Calculated properties

AgAu₃Sb (C2/c, #15) / HSE06 hybrid DFT / unit cell volume (20 atoms) 380.4 Å³
Cd2Zn3Te5 (I-4m2) / SOGGA / unit cell volume 599.8 Å³ / number of atoms in the cell 20